Calculated properties

- orthorhombic CdHg3S4 (space group Pmn21, No. 31), vanadium substituting for cadmium: r2SCAN+rVV10 with HSE06 band edges (remark: further charges may be stable) ZPL energy for electron capture by the +2 charge state 0.56 eV, lattice relaxation energy for electron capture by the +2 charge state 0.29 eV, average phonon energy for electron capture in charge state +2 34 meV, Huang–Rhys factor S (lower bound, electron capture, q = +2) 8.4, classical NMP barrier (e⁻ capture, initial charge state +2) 0.06 eV
- amorphous O0.6667Si0.3333, sulfur substituting for silicon: HSE (remark: this method failed its lab check; a learned potential made the glass; HSE06 spreads holes too much in silica) CTL standard deviation across sites, (+2/+1), relative to E_VBM 0.55 eV, CTL standard deviation across sites, (+1/0), relative to E_VBM 0.27 eV, CTL standard deviation across sites, (0/-1), relative to E_VBM 0.19 eV, CTL standard deviation across sites, (+2/0), relative to E_VBM 0.33 eV
- tetragonal CaNiSb (space group I41md, No. 109): r²SCAN mean Bader charge on calcium atoms 1.42 e, mean Bader charge on nickel atoms -0.54 e, mean Bader charge on antimony atoms -0.88 e
- BaSr3Zn4In4 (space group Pm): GGA-PBEsol mean atomic volume 26.3 Å^3/atom
- C38H34N6O2 (space group P-1): r2SCAN+rVV10 nearest-neighbour bond length d(H–O) 0.98 angstrom, nearest-neighbour bond length d(C–H) 1.08 angstrom, nearest-neighbour bond length d(C–N) 1.17 angstrom, C–C nearest-neighbor distance 1.37 angstrom
- orthorhombic InNSc2 (space group Cmcm, No. 63): r²SCAN EFG Vzz (In) 9.72 ×10²¹ V/m², EFG asymmetry (In) 0.09, In quadrupolar coupling constant CQ (absolute value) 181 MHz, highest-frequency In NQR line 30.2 MHz, EFG Vzz (N) 0.20 ×10²¹ V/m², EFG asymmetry (N) 0.18
- CsLuCl2Br2 (space group R3m), at 0.5 GPa: rev-vdW-DF2 computed band-gap energy 4.24 eV
- La2MgCoSb (space group P4/mmm): r2SCAN+rVV10 elastic shear modulus 37.0 GPa, E-modulus 92.1 GPa, Poisson coefficient 0.24, theoretical density 6.16 g/cc, K 59.9 GPa, universal anisotropy factor AU 0.13
- OsSb2O7 (space group Cc): r2SCAN+rVV10 mean atomic volume 11.6 Å^3/atom
- Al5Bi2As2Sb (space group R3m): PET-OMAD-S (machine-learned potential) C44 23.08 GPa, polycrystalline Poisson's ratio ν (Hill average) 0.295, longitudinal acoustic velocity (polycrystalline average) 4.093 km s⁻¹, transverse wave speed cT in a polycrystalline solid 2.208 km s⁻¹, elastic Debye temperature θD 243.0 K
- MnFe (space group Cmmm), -2.4% biaxial strain in the (010) plane: r²SCAN (remark: doubtful: it relaxed to a cell whose proportions differ from the given one's by over 8%) mean atomic volume 12.9 Å^3/atom
- hexagonal LaRh3Sn2 (space group P6/mmm, No. 191): r²SCAN total DOS at the Fermi energy calculated with SOC 0.41 per eV per atom
- orthorhombic Co4Ge4Ta3 (space group Immm, No. 71): r²SCAN elastic Debye temperature θD 415.1 K
- skutterudite iridium triphosphide (space group Im-3, No. 204), nitrogen substituting for phosphorus: r2SCAN with HSE06 band edges zero-phonon line (ZPL) for hole capture at q = -2 0.50 eV, relaxation energy E_rel (hole capture, initial charge -2) 0.29 eV, average vibrational quantum for hole capture by a center of charge -2 30 meV, lower bound on the HR factor for hole capture at charge -2 9.5, classical barrier height Eb for nonradiative h⁺ capture at q = -2 0.04 eV
- tetragonal Ag2In2La (space group I4/mmm, No. 139): r²SCAN N_5d(EF) of La in states/(eV·La atom) 1.02, N_4f(EF) of La in states/(eV·La atom) 0.11, N_4d(EF) of Ag in states/(eV·Ag atom) 0.063, N_5s(EF) of In in states/(eV·In atom) 0.044, N_5p(EF) of In in states/(eV·In atom) 0.49
- BiPt2O6 (space group P-31m): r²SCAN ΔHf -0.79 eV/atom
- triclinic AlInSe3TeZn (space group P1, No. 1): PET-OMAD-S (machine-learned potential) bulk modulus B 36 GPa
- triclinic F6NiV (space group P-1, No. 2): HSE high-frequency dielectric constant 2.66, index of refraction (n) 1.63, refractive index anisotropy (Δn) 0.028, below-gap reflectance 0.057, electronic dipole polarizability 8.16 Å³ per formula unit
- BaNdZn3GaO7 (space group P63mc): r²SCAN elastic shear modulus 37.0 GPa, E-modulus 101 GPa, Poisson coefficient 0.36, theoretical density 5.84 g/cc, K 123 GPa, universal anisotropy factor AU 0.05
- Rb3CuI2 (space group Immm): GGA-PBEsol lowest optical phonon frequency at Γ (imaginary shown as negative) 34.10 cm^-1, mean electronic dielectric constant ε∞ 3.371, long-wavelength index of refraction (isotropic average) 1.836
- Mg2TeSe (space group R3m), interstitial Cu: r2SCAN+rVV10, against HSE06's band edges donor ionization energy 0.61 eV, deepest defect transition level, from the nearer of the VBM and CBM 0.61 eV
- Cd0.75Mg0.25Se (space group P63mc, No. 186), configurationally random alloy: r2SCAN+rVV10 mean atomic volume 27.8 Å^3/atom
- tetragonal AlCuS4Zn2 (space group I-42m, No. 121), neutral zinc vacancy, Zn-rich: r²SCAN energy of formation with atoms fixed at their unrelaxed positions 3.42 eV
- KNa2PuBr6 (space group R3): r2SCAN+U mean atomic volume 34.1 Å^3/atom
- U4C2N (space group R-3m): r²SCAN optical reflectivity R at 450 nm 47 %, optical reflectivity R at 550 nm 47 %, optical reflectivity R at 633 nm 46 %, optical reflectivity R at 650 nm 45 %
- monoclinic HfS8SnV2 (space group P2/m, No. 10), on the lattice of TiV2SnS8: LDA computed band-gap energy 0.00 eV
- orthorhombic B5Er3O12 (space group Pmna, No. 53), temperature: 300, grain: 20, mass of: Er, mass: 45.0: Boltzmann equation in r2SCAN, with Er's mass set to 45 κl,avg (300 K, BTE, r2SCAN, mass of one element modified) 10.25 W/mK, r2SCAN BTE isotope-pure κph at T = 300 K, averaged over directions, with one element assigned a different mass 10.43 W/mK, mean relative phonon linewidth at 300 K (BTE, r2SCAN, one element's mass changed) 0.94 %, off-diagonal share of the phonon thermal conductivity at 300 K from r2SCAN Boltzmann transport with one atomic species assigned a different mass 9.49 %, four-phonon contribution to the total scattering rate of heat-carrying phonons at 300 K with one element's mass modified (BTE, r2SCAN) 4.4 %, mean free path Λ50 at which the normalized cumulative κ_lat reaches 0.5 (r²SCAN BTE, one element's mass modified, T = 300 K) 63.8 nm
- Sc16Mg32Cu16N (space group P4/mmm), no spin: r²SCAN ΔHf -0.14 eV/atom
- monoclinic Ca2CoF6 (space group P21/c, No. 14), at 300 K: r2SCAN+U cubic anharmonic force as a percentage of the harmonic force at classical thermal displacements 24, four-phonon percentage of the total scattering rate of heat-carrying phonons 9, off-diagonal contribution to lattice thermal conductivity in percent 23
- WZnAl2 (space group Fmmm): HSE12s density of states within about 0.4 eV of the Fermi energy 0.057 states/eV per atom
- monoclinic BN2Na3 (space group P21/c, No. 14): r²SCAN bulk modulus B 51 GPa
- YAu2Zn2Ga (space group P-3m1): r²SCAN (ρλ)_max (worst transport axis) 13.7 ×10⁻¹⁶ Ω m²